Simulation summary

With GGA-PBEsol, we obtain for Zn$_3$YMg$_3$ [P6$_3$/m, hexagonal] a V/N of 20 Å³/atom.
Calculations on n-type conduction in SnGe$_2$F$_6$ [C2/c, monoclinic] with r²SCAN with spin–orbit coupling yield a Seebeck coefficient (1e+18 cm⁻³ doping, 300 K) of -560 μV K⁻¹, a Seebeck coefficient (1e+19 cm⁻³ doping, 300 K) of -364 μV K⁻¹, a Seebeck coefficient (1e+20 cm⁻³ doping, 300 K) of -180 μV K⁻¹ and a Seebeck coefficient (1e+21 cm⁻³ doping, 300 K) of -55 μV K⁻¹.
Calculations on a substitutionally disordered alloy of Ca(V$_{0.375}$Sc$_{0.625}$)$_2$O$_4$ [P2$_1$/c, monoclinic] with HSE06 hybrid DFT yield a computed band gap E$_g$ of 3.0 eV.
Calculations on MgCd2S3 [P-3m1] (+1.5% biaxial strain in the (0001) plane) with r2SCAN meta-GGA yield a V/N of 20 Å³/atom.
Calculations on an atomically thin sheet of Cu$_2$TeCl$_6$ [R$\bar{3}$, rhombohedral] (thickness 1 layer) with HSE06+BSE yield an E$_B$ of the lowest-lying direct exciton of 1.244 eV and a lowest bright exciton energy of 1.665 eV.
With r2SCAN meta-GGA, we obtain for Pd$_2$LaSrAs$_2$ [P$\bar{3}$m1, trigonal] a Sr-4d N(E$_F$) per eV per Sr atom of 0.11, a La-5d N(E$_F$) per eV per La atom of 0.21, a La-4f N(E$_F$) per eV per La atom of 0.043, a Pd-4d N(E$_F$) per eV per Pd atom of 0.21, an As-4s N(E$_F$) per eV per As atom of 0.011 and an As-4p N(E$_F$) per eV per As atom of 0.28.
With r2SCAN meta-GGA, we obtain for AuPd$_3$Ba$_4$ [Pmm2, orthorhombic] a Re(ε) at 633 nm of 2.7 and an ε″(633 nm) of 12.
With r2SCAN meta-GGA, we obtain for ScBa$_2$SbO$_6$ [Fm$\bar{3}$m, cubic] (T/K = 300) a frequency ω at which the normalized cumulative κ$_L$ reaches 50% of 69 cm-1 and a frequency ω at which the normalized cumulative κ$_L$ reaches 90% of 230 cm-1.